Computed values

| formula | symmetry | method | interband part of Im ε(ω) at a photon energy of 0.5 eV | interband part of Im ε(ω) at a photon energy of 0.75 eV | interband part of Im ε(ω) at a photon energy of 1 eV | interband part of Im ε(ω) at a photon energy of 1.25 eV | interband part of Im ε(ω) at a photon energy of 1.5 eV | interband part of Im ε(ω) at a photon energy of 2 eV |
|---|---|---|---|---|---|---|---|---|
| IrRh$_{4}$Nb$_{5}$ | P4/mmm | r2SCAN meta-GGA | 46 | 29 | 21 | 15 | 18 | 34 |